{"compound": "PdAg6Au2", "space_group": "C2/m", "method": "r²SCAN", "energy above the hull (EAH) [meV per atom]": 45, "cohesive energy [eV atom⁻¹]": 3.17, "DOS(EF) [per eV per atom]": 0.26, "bare linear specific-heat coefficient γb [mJ/(mol K²)]": 5.49, "ρ [g/cm^3]": 12.34, "E_form (SOC) [eV atom⁻¹]": -0.035}
{"compound": "CaCu(AsO4)(OH)", "space_group": "P212121", "method": "r²SCAN", "phonon contribution to the entropy (T = 50 K) [J/(mol K)]": 9.0, "phonon contribution to the entropy (T = 100 K) [J/(mol K)]": 39.6, "phonon contribution to the entropy (T = 200 K) [J/(mol K)]": 106.2, "phonon contribution to the entropy (T = 298 K) [J/(mol K)]": 162.0, "phonon contribution to the entropy (T = 600 K) [J/(mol K)]": 285.3, "phonon contribution to the entropy (T = 1000 K) [J/(mol K)]": 388.8}